We ran r2SCAN meta-GGA on Nb2Pd4Au3 [C2/m] and found that its mean Bader basin volume (Nb) is 12.9 Å³, its mean Bader basin volume (Pd) is 16.0 Å³ and its mean Bader basin volume (Au) is 18.2 Å³.

We ran r2SCAN meta-GGA on B2O5Sn2 [#1] (remark: signs depend on the cell's orientation) and found that its Pockels coefficient (r41) is 0.47 pm/V, its Pockels coefficient (r42) is -0.46 pm/V, its Pockels coefficient (r63) is 0.37 pm/V, its Pockels coefficient (r33) is 0.33 pm/V, its Pockels coefficient (r43) is 0.31 pm/V and its Pockels coefficient (r62) is -0.19 pm/V.

We ran r²SCAN, for the best-conducting or the mean polarisation on Na2Nd3Se3Te2 [#160] (wavelength: 633, thickness: 10) and found that its photon energy at which transitions between bands give an ε2 of 1 for the best-conducting or the mean polarisation is 0.75 eV.

When As4KN3O6 [#191] is calculated with r2SCAN meta-GGA, the nearest neighbours (N–N) is 1.18 Å, the nearest neighbours (As–O) is 1.80 Å and the nearest neighbours (K–O) is 3.08 Å.

We ran r2SCAN meta-GGA on Ca2Ge4MgPd3 [#115] and found that its permittivity at 633 nm (ε1) is -11 and its permittivity at 633 nm (ε2) is 8.7.

When RbDyO2(10-14) with a CuAl(10-1) overlayer is calculated with r²SCAN+rVV10 with HSE06 band edges (remark: this method failed a lab check: a barrier's change between two metals on one substrate; 4f levels left out), the electron barrier is 1.02 eV and the hole barrier is 4.02 eV.

We ran r2SCAN meta-GGA on AlRu6Zr5 [#71] (remark: metallic, and in good metals electrons carry most of the heat) and found that its bulk over shear modulus is 2.06, its longitudinal sound speed is 5.96 km/s, its transverse sound speed is 3.23 km/s, its mean sound speed is 3.61 km/s, its Debye temperature is 420 K and its minimum lattice thermal conductivity is 1.1 W/(m K).

When amorphous B20P14Si15Zr51 is calculated with r2SCAN meta-GGA (remark: a learned potential made the glass), the density is 5.564 g/cm³ and the formation energy is -0.700 eV/atom.

We ran HSE06 + SOC on InP3Sr3 [#62] and found that its undoped conductivity over relaxation time (a, 900 K) is 0.00050 ×10¹⁸ per Ω m s, its undoped conductivity over relaxation time (b, 900 K) is 0.0024 ×10¹⁸ per Ω m s and its undoped conductivity over relaxation time (c, 900 K) is 0.00027 ×10¹⁸ per Ω m s.

We ran r²SCAN+rVV10 on Mg3Si2O5(OH)4 [P31m] (at 300 K) and found that its cubic forces at classical thermal displacements percent of harmonic is 16.

We ran HSE06 hybrid DFT on MgMo2Rh3 [P4/mmm] and found that its theoretical band gap is 0.00 eV.

When C21H13CdNO4 [#2] is calculated with r²SCAN+rVV10, the theoretical least direct gap is 2.93 eV.

We ran PET-MAD-S 1.6 (machine-learned potential) on Ge2MgPtSr [#119] (+1.5% isotropic strain within the (001) plane) and found that its energy relative to the unstrained cell is 3.039 meV/atom and its mean in-plane stress, positive in tension is 1.540 GPa.

When InPS2Se2 [#1] is calculated with HSE06+D3, the theoretical least direct gap is 3.13 eV, the theoretical band gap with spin-orbit coupling is 2.83 eV, the density is 4.11 g/cm³ and the energy above competing phases is 27 meV/atom.

We ran r2SCAN meta-GGA on Au2Pd3Pt [#123] and found that its bulk modulus is 186 GPa.

When a Li dopant on a Mg site in Mg2N2Zn [#139] is calculated with HSE06 hybrid DFT, the transition level above valence band (0/-1) is 0.08 eV and the transition level below conduction band (0/-1) is 1.25 eV.